First-principles data

| Formula | Symmetry | Method | Remark | Conventional cell volume (4 atoms) [Å³] |
|---|---|---|---|---|
| MoRhCu2 | P4/mmm | HSE06 hybrid DFT | doubtful: it relaxed to a cell whose proportions differ from the given one's by over 8% | 53.74 |